Computed values

compound	symmetry	theory	result
SnGeO4	Cmmm, #65	DFT-PBEsol	cell volume 129.6 Å³; number of formula units Z 2; volume per atom 10.80 Å³
Ca2Cu3Zn8Al6	R-3m, #166	DFT (r2SCAN)	cell volume (hexagonal axes) 899.5 Å³; number of atoms in the cell 57
RbMgI2Br	P4/mbm, #127	DFT (r2SCAN)	cell volume (10 atoms) 364.9 Å³
NbW2VC4	Cmm2, #35	HSE12s+SOC	cell volume 163.3 Å³; number of atoms in the cell 16
CuAuAl2O4	P-6m2, #187	r2SCAN+U	cell volume (8 atoms) 84.40 Å³
FrAgCl4	C2/c, #15	r2SCAN+rVV10	cell volume 728.6 Å³; number of formula units Z 4
Mg3In4Sn	C2/m, #12	DFT (r2SCAN)	cell volume 380.5 Å³; number of atoms in the cell 16
LiBiZr2O6	P4/mmm, #123	DFT (r2SCAN)	cell volume (10 atoms) 138.1 Å³
Mn6CoRu	Cmmm, #65	DFT (r2SCAN)	cell volume (Z = 2) 215.4 Å³
La3Ni13B2	P6/mmm	DFT (r2SCAN)	cell volume 238.7 Å³; number of atoms in the cell 18
La3Ga3Mo2O12	Ia-3d	hybrid DFT (HSE06)	cell volume (160 atoms) 2125 Å³
K2MgAu9	P2/m, #10	DFT (r2SCAN)	cell volume 258.4 Å³; number of atoms in the cell 12
Ga8Al3	C2/m	DFT (r2SCAN)	cell volume (Z = 2) 376.0 Å³
Ta15Se28	P321, #150	r2SCAN+rVV10	cell volume (43 atoms) 955.0 Å³; volume per atom 22.21 Å³
CsMg4PAs2	P4/mmm, #123	HISS	cell volume (Z = 1) 210.0 Å³
ZrTiSiGe	P2_1/m, #11	PET-MAD-S 1.6 (machine-learned potential)	cell volume (8 atoms) 134.7 Å³
Eu4OBr6	P6_3mc, #186	PBE+U	cell volume (22 atoms) 655.2 Å³
Mg2InSbO6	R3, #146	DFT (r2SCAN)	cell volume (hexagonal axes) 336.2 Å³; number of formula units Z 3; volume per atom 11.21 Å³
In3Al2P3Sb2	Imm2, #44	DFT (LDA)	cell volume (20 atoms) 516.2 Å³
In5AlAs6	P-4m2, #115	PET-MAD-S 1.6 (machine-learned potential)	cell volume (12 atoms) 329.0 Å³
NaFeO2	C2/m	DFT-PBEsol	cell volume (Z = 2) 83.14 Å³
L12 LaSn3	Pm-3m	DFT-PBEsol	cell volume 106.0 Å³; number of formula units Z 1
Cs2SrCaAs2	P-4m2, #115	SevenNet-l3i5 (machine-learned potential)	cell volume 245.2 Å³; number of formula units Z 1
TmZn3P3	P63/mmc	DFT (r2SCAN)	cell volume 266.0 Å³; number of formula units Z 2
AlInNSb	Pmm2	DFT-PBEsol	cell volume (Z = 1) 81.67 Å³; volume per atom 20.42 Å³
YAu2	I4/mmm, #139	r2SCAN+rVV10	cell volume 123.1 Å³; number of formula units Z 2
MgCuSnGeO6	R3	SevenNet-l3i5 (machine-learned potential)	cell volume (hexagonal axes) 327.4 Å³; number of formula units Z 3
MgHF	P4/nmm, #129	DFT (r2SCAN)	cell volume (6 atoms) 56.48 Å³; volume per atom 9.414 Å³
Al3NAs2	Imm2, #44	hybrid DFT (HSE06)	cell volume 213.0 Å³; number of formula units Z 2
SrNiYTaO6	F-43m	hybrid DFT (HSE06)	cell volume 487.2 Å³; number of atoms in the cell 40
V3Se4Te2	P3m1, #156	rev-vdW-DF2	cell volume (9 atoms) 200.2 Å³; volume per atom 22.24 Å³
Si2Te3	P6_3/mmc, #194	vdW-DF-cx	cell volume (10 atoms) 259.3 Å³